First-principles data

Task: estimate the rev-vdW-DF2 result for AlSi8S (P-3m1).
Answer: cell volume V 414.4 Å³ and number of formula units Z 2

Q: What does r2SCAN+U give for lithium chromium oxide (C2/m, monoclinic)?
A: The cell volume V (Z = 4) is 136.0 Å³.

Task: estimate the hybrid DFT (HSE06) result for K1 Na2 Ni1 O2 (I4/mmm, tetragonal).
Answer: cell volume V (12 atoms) 197.5 Å³

Q: What does DFT (PBE) give for Cu6 Os3 Ti5 W4 (P4mm, tetragonal)?
A: The cell volume V is 259.6 Å³, the number of formula units Z is 1 and the volume per atom is 14.42 Å³.

Q: What does r2SCAN+rVV10 give for ScZrP2 (P4/nmm)?
A: The cell volume V (Z = 2) is 147.8 Å³ and the volume per atom is 18.47 Å³.

Q: What does SevenNet-0 (machine-learned potential) give for Mo2 Ru3 W1 (P6̄m2, hexagonal)?
A: The cell volume V is 90.03 Å³ and the number of formula units Z is 1.

Q: What does r2SCAN+D3(BJ)-ATM give for AuGaF4 (Cmmm)?
A: The cell volume V is 175.8 Å³ and the number of atoms in the cell is 12.

Task: estimate the DFT (PBEsol) result for B3 In1 N4 (Amm2, orthorhombic).
Answer: cell volume V 155.0 Å³, number of atoms in the cell 16 and volume per atom 9.688 Å³